Simulation summary

| Formula | Space group | Case | Method | Remark | Result |
|---|---|---|---|---|---|
| Cs2K2RuO4 | C2/m | - | r2SCAN meta-GGA | - | one-dimensional r.m.s. amplitude of vibration of cesium atoms at 0 K 0.045 Å; one-dimensional r.m.s. amplitude of vibration of potassium atoms at 0 K 0.062 Å; one-dimensional r.m.s. amplitude of vibration of ruthenium atoms at 0 K 0.038 Å; one-dimensional r.m.s. amplitude of vibration of oxygen atoms at 0 K 0.069 Å |
| C6H9N3O5 | P-1 | - | r²SCAN+rVV10 | - | a-axis hole effective mass 2.9 m0 |
| Cu4In3Bi | C2/m | - | DFT (PBEsol) | doubtful | ΔE relative to the Pmm2 configuration 2.484 meV atom⁻¹ |
| YbAg2Si2 | I4/mmm | - | r2SCAN meta-GGA | - | stiffness coefficient c11 150 GPa; stiffness coefficient c12 47.0 GPa; stiffness coefficient c13 70.1 GPa; stiffness coefficient c33 165 GPa; stiffness coefficient c44 53.4 GPa; stiffness coefficient c66 41.6 GPa |
| Ba(OH)Cl | Pnma | - | r2SCAN meta-GGA | - | highest phonon frequency ω_max 3708 cm-1; highest longitudinal-optic mode frequency at the Brillouin zone centre 3708 cm-1; centroid of the phonon DOS 539 cm-1; Debye temp. (from avg. phonon frequency) 1034 K; width of the largest phonon bandgap 2971 cm-1; zero-point energy (ZPE) 100.2 meV atom⁻¹ |
| SrLaAuGe | F-43m | 197Au Mössbauer effect | r2SCAN meta-GGA | - | quadrupole splitting ΔEQ of Au 0.00 mm/s |
| Hf2FeAu | P4/mmm | - | r2SCAN meta-GGA | - | EFG asymmetry (Hf) 0.00; electric field gradient (EFG) Vzz at iron nuclei 1.98 ×10²¹ V/m²; EFG asymmetry (Fe) 0.00 |
| KAgAuBr6 | P1 | - | HSE06 hybrid DFT | - | calculated minimum vertical gap between the valence and conduction bands 1.48 eV; calculated Eg (with SOC) 1.03 eV |